Calculated properties

1L WSSe (S side down)/AuIn2 (111) interface / r²SCAN+rVV10 with HSE06 band edges (remark: this method failed a lab check: a barrier's change between two contacts, against spectra) / φ_Bn: 0.407 eV / φ_Bp: 1.52 eV